Calculated properties

Ag1 H6 Rh1 Sr1 [No. 216] / HSE06+BSE / refractive index n at 589 nm with electron-hole interaction: 2.400
B1 SrO, -2.4% uniaxial strain along [111], other dimensions held / HSE06+BSE / refractive index n at 589 nm with electron-hole interaction: 2.078 [measured: unstrained SrO (Fm-3m): refractive index 1.87 (at 589.3 nm, 293 K)]
Cd1 F6 Mg1 Tl2 [No. 123], at 6 GPa / HSE06+BSE / refractive index n at 589 nm with electron-hole interaction: 1.924